When Na5GeP3 in P21/c (for T = 300 K) is calculated with r2SCAN meta-GGA, the cubic forces at classical thermal displacements percent of harmonic is 24, the four phonon percent of heat carrying phonons scattering is 20 and the tunnelling percent of conductivity is 47. We ran r2SCAN meta-GGA on Mg4B2S6O25 in P-3 (for T = 600 K) and found that its cubic forces at classical thermal displacements percent of harmonic is 18. We ran r²SCAN+rVV10 on bismuth indium selenide (BiIn2Se4) in P4/nnc (for T = 600 K) and found that its cubic forces at classical thermal displacements percent of harmonic is 27, its four phonon percent of heat carrying phonons scattering is 17 and its tunnelling percent of conductivity is 17. When Sr2ZnSbP in Cmc21 (for T = 300 K) is calculated with r²SCAN+rVV10, the cubic forces at classical thermal displacements percent of harmonic is 19, the four phonon percent of heat carrying phonons scattering is 8 and the tunnelling percent of conductivity is 4. We ran r²SCAN+rVV10 on Ge2SbSe3 in P21/m (for T = 600 K) and found that its cubic forces at classical thermal displacements percent of harmonic is 29, its four phonon percent of heat carrying phonons scattering is 21 and its tunnelling percent of conductivity is 16. When Y4TiSi2O9F6 in Cmcm (for T = 600 K) is calculated with r2SCAN meta-GGA, the cubic forces at classical thermal displacements percent of harmonic is 20, the four phonon percent of heat carrying phonons scattering is 12 and the tunnelling percent of conductivity is 32. We ran r2SCAN meta-GGA on ZnGaON in Pca21 (for T = 300 K) and found that its cubic forces at classical thermal displacements percent of harmonic is 17, its four phonon percent of heat carrying phonons scattering is 6 and its tunnelling percent of conductivity is 1. We ran r²SCAN+rVV10 on Ba2GeSe4 in P21/m (for T = 300 K) and found that its cubic forces at classical thermal displacements percent of harmonic is 20, its four phonon percent of heat carrying phonons scattering is 18 and its tunnelling percent of conductivity is 19. We ran r2SCAN meta-GGA on Gd3ScO6 in Cmc21 (at 300 K) and found that its cubic forces at classical thermal displacements percent of harmonic is 15, its four phonon percent of heat carrying phonons scattering is 7 and its tunnelling percent of conductivity is 10. When copper zinc oxide (Cu2ZnO4) in R3m (for T = 300 K) is calculated with r2SCAN meta-GGA, the cubic forces at classical thermal displacements percent of harmonic is 19, the four phonon percent of heat carrying phonons scattering is 5 and the tunnelling percent of conductivity is 2. When Cu2MnGeS4 in I-42m (for T = 300 K) is calculated with r2SCAN meta-GGA, the cubic forces at classical thermal displacements percent of harmonic is 21, the four phonon percent of heat carrying phonons scattering is 17 and the tunnelling percent of conductivity is 3. When MgMnP4O12 in C2/c (for T = 600 K) is calculated with r²SCAN+U, the cubic forces at classical thermal displacements percent of harmonic is 18 and the tunnelling percent of conductivity is 58. When niobium boride (Nb5B6) in Cmmm (for T = 600 K) is calculated with r2SCAN meta-GGA, the cubic forces at classical thermal displacements percent of harmonic is 15, the four phonon percent of heat carrying phonons scattering is 7 and the tunnelling percent of conductivity is 1. We ran r²SCAN+rVV10 on InGaSeS2 in Cmc21 (for T = 300 K) and found that its cubic forces at classical thermal displacements percent of harmonic is 18, its four phonon percent of heat carrying phonons scattering is 6 and its tunnelling percent of conductivity is 2. When HgGa4P4Se in R3m (at 600 K) is calculated with r2SCAN meta-GGA, the cubic forces at classical thermal displacements percent of harmonic is 23, the four phonon percent of heat carrying phonons scattering is 29 and the tunnelling percent of conductivity is 9. We ran r²SCAN+rVV10 on Sb4Te3 in R-3m (for T = 300 K) and found that its cubic forces at classical thermal displacements percent of harmonic is 21, its four phonon percent of heat carrying phonons scattering is 12 and its tunnelling percent of conductivity is 15.